Calculated properties

When Sc2Rh2Zn15 (R-3m) is calculated with r2SCAN, the ε2 at 3 eV excluding the intraband (Drude) term is 15 and the ε2 at 5 eV excluding the intraband (Drude) term is 8.3.

When W2Ni5Ir2 (P-1) is calculated with r2SCAN, the ε2 at 0.5 eV excluding the intraband (Drude) term is 129, the ε2 at 0.75 eV excluding the intraband (Drude) term is 82, the ε2 at 1 eV excluding the intraband (Drude) term is 61, the ε2 at 1.25 eV excluding the intraband (Drude) term is 48, the ε2 at 1.5 eV excluding the intraband (Drude) term is 38 and the ε2 at 2 eV excluding the intraband (Drude) term is 32.

When Ag6Au5Ga (C2/m) is calculated with r2SCAN, the ε2 at 3 eV excluding the intraband (Drude) term is 5.6 and the ε2 at 5 eV excluding the intraband (Drude) term is 4.2.

When Y3Pd5Cu2 (P4/mbm) is calculated with r2SCAN, the ε2 at 3 eV excluding the intraband (Drude) term is 9.3 and the ε2 at 5 eV excluding the intraband (Drude) term is 7.0.

We ran r2SCAN on YSc2Ag (Pnma) and found that its ε2 at 0.5 eV excluding the intraband (Drude) term is 61, its ε2 at 0.75 eV excluding the intraband (Drude) term is 42, its ε2 at 1 eV excluding the intraband (Drude) term is 40, its ε2 at 1.25 eV excluding the intraband (Drude) term is 29, its ε2 at 1.5 eV excluding the intraband (Drude) term is 24 and its ε2 at 2 eV excluding the intraband (Drude) term is 18.

When Ca3Au2Sn (P4/mmm) is calculated with r2SCAN, the ε2 at 0.5 eV excluding the intraband (Drude) term is 48, the ε2 at 0.75 eV excluding the intraband (Drude) term is 20, the ε2 at 1 eV excluding the intraband (Drude) term is 11, the ε2 at 1.25 eV excluding the intraband (Drude) term is 14, the ε2 at 1.5 eV excluding the intraband (Drude) term is 16 and the ε2 at 2 eV excluding the intraband (Drude) term is 8.1.

We ran r2SCAN on PdRh2S4 (Fd-3m) and found that its ε2 at 0.5 eV excluding the intraband (Drude) term is 39, its ε2 at 0.75 eV excluding the intraband (Drude) term is 12, its ε2 at 1 eV excluding the intraband (Drude) term is 4.9, its ε2 at 1.25 eV excluding the intraband (Drude) term is 4.8, its ε2 at 1.5 eV excluding the intraband (Drude) term is 9.5 and its ε2 at 2 eV excluding the intraband (Drude) term is 17.

When Co2TaAl (Fm-3m) is calculated with r2SCAN, the ε2 at 0.5 eV excluding the intraband (Drude) term is 12, the ε2 at 0.75 eV excluding the intraband (Drude) term is 15, the ε2 at 1 eV excluding the intraband (Drude) term is 13, the ε2 at 1.25 eV excluding the intraband (Drude) term is 12 and the ε2 at 1.5 eV excluding the intraband (Drude) term is 11.